DFT results

According to r²SCAN+rVV10 and r²SCAN, Bi2Se3 (P-3m1) has an αe of 0.569, a conduction-band polaron binding energy of 11 meV, a polaron-renormalized electron effective mass of 0.18 mₑ, a hole polaron coupling constant (Froehlich alpha) of 0.885, a polaron binding energy for holes of 17 meV and a hole-polaron mass m_pol of 0.53 mₑ.

According to diffusion Monte Carlo on cohesion (with LDA's fixed nodes), BeB2C2 (Cc) has an atomisation energy per atom calculated with diffusion QMC of 6.29 eV/atom.

According to r2SCAN, Zr2N2S (P-3m1) (at 600 K) has a cubic anharmonic force as a percentage of the harmonic force at classical thermal displacements of 18, a percentage of the inverse lifetime of heat-carrying phonons due to four-phonon collisions of 9 and a percentage contribution of tunneling to thermal conductivity of 2.

At the r²SCAN+rVV10 level, intermetallic Cs2MgCdBi2 (P-4m2) shows a Bi 6p orbital occupancy per atom of 4.7 and a VBM-referenced center of mass of the occupied Bi 6p partial DOS of -1.68 eV.